First-principles data

[derived from AMSET without the carriers' screening of phonons (r2SCAN's bands fitted to HSE06's, with spin-orbit coupling), and from the phonons' Boltzmann equation (r2SCAN+U)] Li2WO4 (lithium tungstate) (space group Fd-3m), temperature: 300: ZT_max (n-type, T = 600 K, κph scaled from 300 K) = 0.1024